Computed values

formula & space group & theory & result \\
\hline
Sc2GeSe & R-3m & r²SCAN & unit-cell volume (hexagonal axes) 250.8 Å³; number of formula units Z 3 \\
GaAlN2 & Pmc21 & r²SCAN & unit-cell volume (8 atoms) 87.12 Å³ \\
InGaAlSb3 & Cmc21 & DFT-LDA & unit-cell volume (Z = 4) 716.5 Å³ \\
Cs2BaCd2S4 & C2/m & HSE & unit-cell volume 589.9 Å³; number of formula units Z 2 \\